{"formula": "orthorhombic germanium(II) selenide", "xc": "r²SCAN", "unit cell volume (8 atoms) [Å³]": 198.2, "volume per atom [Å³]": 24.78}
{"formula": "TaSeS", "sg": "R-3m", "xc": "rev-vdW-DF2", "unit cell volume (hexagonal axes) [Å³]": 376.1, "number of atoms in the cell": 18}
{"formula": "Cu2SiS3", "sg": "Cmc21", "xc": "r²SCAN", "unit cell volume [Å³]": 418.1, "number of atoms in the cell": 24, "volume per atom [Å³]": 17.42}
{"formula": "NaBBr4", "sg": "Cmcm", "xc": "LDA", "unit cell volume (Z = 4) [Å³]": 635.7, "volume per atom [Å³]": 26.49}